K3RbSeTe [R3m] / MACE-MPA-0 (machine-learned potential) / cell volume (hexagonal axes, 18 atoms) 797.0 Å³
Ca1 O6 P2 Ti1 [P312] / r2SCAN+U / cell volume (Z = 1) 131.7 Å³
Cu1 La1 Pd1 Y1 [F-43m] / PBEsol / cell volume 353.0 Å³ / number of formula units Z 4
Ga8 Se1 [I4/mmm] / PBEsol / cell volume (Z = 2) 333.0 Å³ / volume per atom 18.50 Å³
Cd1 Ir1 Th2 [Fm-3m] / r²SCAN / cell volume (Z = 4) 401.0 Å³
Al1 C4 Y1 [I41/amd] / r²SCAN / cell volume 301.7 Å³ / number of atoms in the cell 24 / volume per atom 12.57 Å³
Bi2 Hf1 Mg1 O6 [R3] / r²SCAN / cell volume (hexagonal axes) 405.0 Å³ / number of atoms in the cell 30
Cs1 Mo2 O8 Sc1 [P-3m1] / MACE-MPA-0 (machine-learned potential) / cell volume 257.7 Å³ / number of atoms in the cell 12
Cd5Hg2Te7 [R3m] / PBEsol / cell volume (hexagonal axes) 1442 Å³ / number of atoms in the cell 42
Al3 Co1 Cu3 Ir2 [Fmm2] / r²SCAN / cell volume (36 atoms) 454.3 Å³
ordered CuGaTe1.5Se0.5 [C2] / HSEsol / cell volume 404.5 Å³ / number of atoms in the cell 16
ordered GaSe0.75S0.25 [P2/m] / HSE06+D3 / cell volume 373.1 Å³ / number of atoms in the cell 16
GaSiO3 [I41/a] / r²SCAN / cell volume 2520 Å³ / number of atoms in the cell 160
Na1 Nb1 Se2 [P63/mmc] / r2SCAN+rVV10 / cell volume 160.9 Å³ / number of atoms in the cell 8
Ag1 Au1 Mg1 Zr1 [F-43m] / PBEsol+SOC / cell volume 292.5 Å³ / number of atoms in the cell 16 / volume per atom 18.28 Å³
In2AlP3 [P3m1] / PBE / cell volume 293.7 Å³ / number of formula units Z 2 / volume per atom 24.47 Å³
Al2 Ga2 S5 Se1 [C2] / MS-B86bl / cell volume 370.6 Å³ / number of formula units Z 2
Au1 Pd1 Sn1 Y1 [F-43m] / r²SCAN / cell volume 323.8 Å³ / number of formula units Z 4
Zr4AuCu [I422] / EAM (force field) / cell volume (12 atoms) 247.2 Å³
L12 LuAl3 / PBE / cell volume 73.03 Å³ / number of formula units Z 1
Co1 Ru1 W1 [P63/mmc] / r2SCAN-L / cell volume (Z = 2) 79.69 Å³
Ag2 Br3 I1 Na2 [P4/mmm] / r²SCAN / cell volume 212.8 Å³ / number of formula units Z 1 / volume per atom 26.60 Å³
Cu1 Pt1 W1 [P-6m2] / r2SCAN+SOC / cell volume 42.22 Å³ / number of atoms in the cell 3
Al2B4N5Sb [Cm] / r2SCAN+rVV10 (remark: doubtful: the cells may differ in a second way, such as a distortion that only some of them made, so their differences needn't come from the stated change) / cell volume (24 atoms) 236.3 Å³